Computed values

According to OFR2, SnTaGe2 in Pmc21 has a unit cell volume (Z = 2) of 173.8 Å³.